DFT results

With PET-OMat-S (machine-learned potential), we obtain for cubic NbNi7 [Fm-3m, no. 225] a cell volume V (Z = 4) of 371.5 Å³.